rhombohedral B₂BaHfO₆ (space group #167) by PBEsol -> volume of the unit cell (hexagonal axes) 772.3 Å³, number of atoms in the cell 60
K2MgF4 (space group I4/mmm) by r2SCAN -> cell volume V (14 atoms) 205.8 Å³, volume per atom 14.70 Å³